Ti<sub>5</sub>Ni<sub>4</sub>P<sub>4</sub> (I4/m, #87) by r²SCAN => absorption cross section per unit volume of a small sphere in water from 400 to 700 nm 14 μm²/μm³, absorption cross section per unit volume of a small sphere in water from 700 to 1350 nm 5.7 μm²/μm³
K<sub>2</sub>NaThF<sub>8</sub> (Pmmm, #47) by HSE06 => maximum absolute local magnetic moment on F (atomic-sphere integration) 0.48 Bohr magnetons
La2Ni3RhAs4 (P-4m2) by r²SCAN (remark: metallic, and in good metals electrons carry most of the heat) => bulk modulus divided by modulus of rigidity 2.22, longitudinal sound velocity 4.95 km/s, shear-wave speed c<sub>s</sub> 2.62 km/s, mean sound speed 2.93 km/s, Debye temperature T<sub>D</sub> 337 K, lower limit of lattice thermal conductivity 0.84 W/m·K
Na<sub>4</sub>LiVCl<sub>8</sub> (Cmmm, #65) by r²SCAN+U => E_above_hull 3 meV per atom, D<sub>calc</sub> 2.15 g/cm3
Ba<sub>2</sub>BiH (P4/nmm, #129) by PBEsol => m<sub>e</sub>* 0.16 mₑ
anatase (TiO<sub>2</sub>), niobium–vacancy defect pair (Nb<sub>Ti</sub>–V<sub>Ti</sub>) by r²SCAN (remark: the host may rearrange around Nb_Ti–v_Ti(+2); the host may rearrange around Nb_Ti–v_Ti(+1)) => double donor level (2+/+) above E<sub>v</sub> 0.20 eV
Na3O(OH) (Ima2) by r²SCAN => mean Bader charge on sodium atoms 0.84 e, mean Bader charge on oxygen atoms -1.50 e, mean Bader charge on hydrogen atoms 0.48 e
BiMgInBr<sub>6</sub> (P-31c, #163) by r²SCAN+rVV10 => mean atomic volume 34.0 Å³/atom
Ti5Si (Cmmm) by r²SCAN (remark: metallic, and in good metals electrons carry most of the heat) => bulk modulus divided by modulus of rigidity 2.05, longitudinal sound velocity 6.63 km/s, shear-wave speed c<sub>s</sub> 3.61 km/s, mean sound speed 4.02 km/s, Debye temperature T<sub>D</sub> 473 K, lower limit of lattice thermal conductivity 1.2 W/m·K
Sc<sub>4</sub>GeSe<sub>2</sub>Te (P2/m, #10) by HSE06 => enthalpy of formation -1.48 eV atom⁻¹
YSc<sub>3</sub>S<sub>6</sub> (P2<sub>1</sub>/m, #11), positive charge carriers (holes) by r²SCAN + spin-orbit coupling (remark: The undoped crystal's own electrons and holes change the coefficient by 10 μV/K or more up to 10¹⁸ per cm³ at 900 K, and the second set's often at heavier doping and lower temperature too. Those values hang on the gap, and on giving electrons and holes the same relaxation time. r2SCAN usually makes a gap too narrow. HSE06 gives these bands a gap of 1.55 eV) => maximum power factor divided by relaxation time at 300 K 4.6 ×10¹⁰ W/(m K² s), maximum power factor divided by relaxation time at 600 K 10 ×10¹⁰ W/(m K² s), maximum power factor divided by relaxation time at 900 K 15 ×10¹⁰ W/(m K² s)
reidite (ZrSiO4) (I41/a), F on O's site by r²SCAN with HSE06 band edges (remark: further charges may be stable) => donor level (+/0) above E<sub>v</sub> 4.76 eV, donor level (+/0) below E<sub>c</sub> 1.22 eV